According to HSE06+SOC, pyrargyrite (silver thioantimonite) has an undoped electrical conductivity over relaxation time at 900 K of 0.00024 ×10¹⁸ per Ω m s.